{"compound": "BiFeO5V", "space_group": "P-1", "method": "r2SCAN+U", "Fe spin moment magnitude (with SOC) [μ_B]": 3.42}
{"compound": "Ag2BiCuF8", "space_group": "P-1", "method": "r2SCAN+U", "Ag spin moment magnitude (with SOC) [μ_B]": 0.31, "Cu spin moment magnitude (with SOC) [μ_B]": 0.77}
{"compound": "Ba2O6WYb", "space_group": "P-1", "method": "r2SCAN+U", "Yb spin moment magnitude (with SOC) [μ_B]": 0.51, "W spin moment magnitude (with SOC) [μ_B]": 0.29, "total spin moment (SOC included) [μB per formula unit]": 0.08}
{"compound": "AlBa2NpS6", "space_group": "Fm-3m", "method": "DFT (r2SCAN)", "Np spin moment magnitude (with SOC) [μ_B]": 2.12, "total spin moment (SOC included) [μB per formula unit]": 1.87}
{"compound": "BiMnO6Sn", "space_group": "Pc", "method": "r2SCAN+U", "Mn spin moment magnitude (with SOC) [μ_B]": 3.34}
{"compound": "CuNiPt2", "space_group": "P4/mmm", "method": "DFT (r2SCAN)", "Ni spin moment magnitude (with SOC) [μ_B]": 0.92, "Pt spin moment magnitude (with SOC) [μ_B]": 0.22, "total spin moment (SOC included) [μB per formula unit]": 1.32}
{"compound": "Co2IrZr2", "space_group": "Immm", "method": "DFT (r2SCAN)", "Co spin moment magnitude (with SOC) [μ_B]": 0.68}
{"compound": "AsNi5Pt6", "space_group": "Immm", "method": "DFT (r2SCAN)", "Pt spin moment magnitude (with SOC) [μ_B]": 0.26, "total spin moment (SOC included) [μB per formula unit]": 5.73}
{"compound": "AcFeIO6", "space_group": "P312", "method": "DFT (r2SCAN)", "Fe spin moment magnitude (with SOC) [μ_B]": 3.80}
{"compound": "Tl2FeCl3F", "space_group": "Immm", "method": "r2SCAN+U+rVV10", "Fe spin moment magnitude (with SOC) [μ_B]": 3.38}
{"compound": "Cl6I2K3U", "space_group": "C2/m", "method": "r2SCAN+U", "U spin moment magnitude (with SOC) [μ_B]": 1.08, "total spin moment (SOC included) [μB per formula unit]": 0.93}
{"compound": "F8Np2Rb", "space_group": "C2/m", "method": "r2SCAN+U", "Np spin moment magnitude (with SOC) [μ_B]": 2.93}